First-principles data

| Formula | Symmetry | Functional | Isotropic Eliashberg T_c (r2SCAN) [K] |
|---|---|---|---|
| ordered Cu2Se2.5S0.5 | Pmmn | isotropic Eliashberg theory in r²SCAN | 2.9 |
| Hf4PdAg | P4/mmm | isotropic Eliashberg theory in r²SCAN | 1.1 |